Calculated properties

- monoclinic Ba2CeCu2Se5 (barium cerium copper selenide) in C2/m, #12: r2SCAN+rVV10 volume 26 Å³ per atom
- trigonal HgU2I6 (mercury uranium iodide) in P-31m, #162: r2SCAN+rVV10 mean electron effective mass 4.60 electron masses
- KSbF6 in Fm-3m: PET-MAD-S 1.6 (machine-learned potential) (remark: without LO-TO splitting) highest zone-center phonon frequency 644 cm⁻¹
- BaCuIn2Sn in I4mm: r2SCAN formation energy -0.5 eV per atom